Simulation summary

Within LDA (VWN), CsKHgO₂ (space group I4mm) is found to have a theoretical bandgap of 1.93 eV.

Within r²SCAN+U and HSE06, KFeF₄ (space group Cmcm) is found to have an ε∞ of 2.19, an ionic part of the relative permittivity of 4.45, a refractive index of 1.48, an optical anisotropy Δn of 0.019, a reflectivity below the band gap of 0.037 and an electronic contribution to the polarizability of 6.20 Å³ per formula unit.

Within DFT-r2SCAN, a (110)-oriented Cu3Au-type TaIr₃ surface (top layer half a layer of Ir, then TaIr) is found to have a workfunction of 4.43 eV.

NbV₂Ga₂ (space group P4/mbm) was studied in DFT-r2SCAN, where its average Bader charge of Nb equals 0.48 e, its average Bader charge of V equals 0.74 e and its average Bader charge of Ga equals -0.98 e.

Within DFT-r2SCAN, Ba₂ZnGa₄Si₃ (space group P4̄m2) is found to have an electric field gradient Vzz at Ba of 2.29 ×10²¹ V/m², an electric field gradient asymmetry η at the barium nucleus of 0.86, a magnitude of CQ(Ba) of 13.1 MHz, a highest nuclear quadrupole resonance frequency of barium of 7.31 MHz, an electric field gradient Vzz at Zn of -3.77 ×10²¹ V/m² and an electric field gradient asymmetry η at the zinc nucleus of 0.00.

Within r²SCAN+rVV10, Rb₂Sc₂ZrTe₆ (space group C2/m) is found to have an atomic volume of 35.6 A^3/atom.

potassium Kurrol's salt (KPO₃) (space group P2₁/c) was studied in r²SCAN+SOC, where its hole-band spin splitting equals 0.00 meV, its linear-in-k valence-band spin-splitting parameter equals 0.00 eV Å, its conduction-electron spin splitting equals 0.00 meV and its spin-splitting strength α in the conduction band equals 0.00 eV Å.

Within BEEF-vdW, Ti₄FeCo₃ (space group I4/mmm) (I4/mmm-ordered, unlike-pair fraction 50%) is found to have a magnetic moment of 0.32 Bohr magnetons per atom.

Substitutional In on the Ge site (InGe) in ordered Ge₀.₂₅Si₀.₇₅ (space group P4̄m2) (under the most favorable growth conditions for the defect) was studied in r²SCAN with HSE06 band edges, where its energy of formation for net charge 0 with the electron chemical potential at the VBM equals 1.69 eV and its energy of formation for net charge -1 with the electron chemical potential at the VBM equals 1.72 eV.

ordered K₁.₅Na₀.₅AgAs (space group Pm) was studied in DFT-HSE06, where its theoretical minimum vertical gap between the valence and conduction bands equals 1.84 eV and its theoretical band gap including spin-orbit coupling equals 1.53 eV.

V6SnSi (space group Pm-3) was studied in DFT-r2SCAN (remark: metallic, and in good metals electrons carry most of the heat), where its Pugh's ductility index (B/G) equals 2.59, its longitudinal elastic wave velocity (vl) equals 6.47 km/s, its shear-wave speed cs equals 3.26 km/s, its Debye-averaged speed of sound equals 3.66 km/s, its Debye characteristic temperature equals 453 K and its minimum lattice thermal conductivity equals 1.3 W/(m·K).

Within DFT (LDA), a (101)-oriented NiAlNO surface (space group P4/nmm) (15.6 Å thin film) is found to have a density of states N(E) averaged over approximately EF ± 0.2 eV of 0.327 states/eV per atom.

VPbO2 (space group R-3m) was studied in DFT (LDA), where its density of states N(E) averaged over approximately EF ± 0.2 eV equals 0.970 states/eV per atom, its ⟨vF⟩ equals 2.166 10⁵ m/s, its spin polarization P close to the Fermi level equals 90.02 % and its largest atomic spin magnetic moment equals 1.643 μB.

a (001)-oriented MoMn₂C surface (space group Pnma) was studied in DFT-r2SCAN, where its specific surface energy equals 2.33 J/m2.

Within r²SCAN+rVV10, Mg₂HfAs (space group Cmcm) is found to have a theoretical bandgap of 0.00 eV.

Within r²SCAN+rVV10, Cs₂ReBrCl₅ (space group I4mm) is found to have an electron effective mass of 3.40 m₀.

Within DFT-r2SCAN, LaNi₂Ge₃ (space group I4/mmm) is found to have a reflectance at 450 nm of 44 %, a reflectance at 550 nm of 45 %, a reflectance at 633 nm of 47 % and a reflectance at 650 nm of 48 %.

Within DFT-r2SCAN, LiAcPt2In (space group I-4m2) is found to have a shortest Li–Pt distance of 2.74 Å, a shortest Pt–In distance of 2.74 Å and a shortest Ac–Pt distance of 3.23 Å.

Within DFT-r2SCAN, GdCd₄O(BO₃)₃ (space group Cm) is found to have a maximum spin moment within an atomic sphere of 6.84 μB.

Within DFT-r2SCAN, LaOSe (space group Cmce) is found to have a La-projected ⟨ωph⟩ of 130 cm^-1, an O-projected ⟨ωph⟩ of 335 cm^-1 and a Se-projected ⟨ωph⟩ of 133 cm^-1.

Within r²SCAN+rVV10, AgCuBr₆ (space group P1̄) is found to have a b-axis electron effective mass of 0.52 m₀, an electron effective mass at 3° from the normal to the bc plane of 4.8 m₀ and an effective electron mass at 30° to the [011] direction of 42 m₀.

Within DFT-r2SCAN, EuPd₂(SO₄)₄ (space group C2/m) is found to have a μ_0M_s of 0.18 T and a spin polarisation at the Fermi level of 100 %.

tetragonal magnesium silicon arsenide (110) covered by tetragonal cadmium silicon arsenide (110) was studied in r²SCAN+rVV10 with HSE06 band edges (remark: not checked against measurements), where its band offset VBM(CdSiAs₂) − VBM(MgSiAs₂) equals 0.41 eV and its band offset CBM(CdSiAs₂) − CBM(MgSiAs₂) equals 0.11 eV.

Within r²SCAN+U, Na₂CeCuF₈ (space group P1̄) is found to have a theoretical bandgap of 1.60 eV.

Ba6PtAgIn (space group P312) was studied in DFT-r2SCAN, where its Ba 5p electron count per atom (filled states) equals 6.0, its occupied Ba 5p band center relative to the Fermi level equals -14.60 eV, its Pt 5d electron count per atom (filled states) equals 9.5, its occupied Pt 5d band center relative to the Fermi level equals -3.16 eV, its Ag 4d electron count per atom (filled states) equals 9.9 and its occupied Ag 4d band center relative to the Fermi level equals -5.25 eV.

SmNiGa₄ (space group Cmcm) was studied in DFT-r2SCAN, where its formation energy from the elements equals -0.58 eV/atom.

Within DFT-PBEsol, ordered Mg₀.₆Zn₀.₂Cd₀.₂ (space group Cm) (remark: doubtful: it relaxed to a cell whose proportions differ from the given one's by over 8%) is found to have a density of states N(E) averaged over approximately EF ± 0.4 eV of 0.325 states/eV per atom, a Γ-point frequency of the computational cell's topmost phonon branch of 290.8 cm^-1 and an energy relative to the composition-weighted average of Mg₃Zn₂ and Mg₃Cd₂ in their Immm forms of 8.757 meV/atom.

LiAuGe2Cl6 (space group R-3) was studied in DD-r²SCANH with spin-orbit coupling, where its theoretical bandgap equals 5.87 eV.

ZrCuZn (space group Immm) was studied in DFT-r2SCAN, where its Zr 4d electron count per atom (filled states) equals 3.5, its occupied Zr 4d band center relative to the Fermi level equals -2.10 eV, its Cu 3d electron count per atom (filled states) equals 9.7, its occupied Cu 3d band center relative to the Fermi level equals -3.32 eV, its Zn 3d electron count per atom (filled states) equals 9.9 and its occupied Zn 3d band center relative to the Fermi level equals -7.46 eV.

Within HSE06+D3(BJ), Ag₂ZrCl₆ (space group R3̄) (-1% (0001) biaxial strain) is found to have a lowest optical phonon frequency at Γ (imaginary shown as negative) of 19.87 cm^-1.

rock-salt YBi was studied in r²SCAN+rVV10, where its reflectance at 450 nm equals 41 %, its reflectance at 550 nm equals 41 %, its reflectance at 633 nm equals 41 % and its reflectance at 650 nm equals 41 %.

amorphous Al₃₁.₆Si₁₁.₁O₃₂.₇N₂₄.₆ was studied in r²SCAN+rVV10 (remark: a learned potential made the glass; this method failed its lab check; its conductivities tend to be low), where its κAF at 600 K equals 1.72 W/(m·K).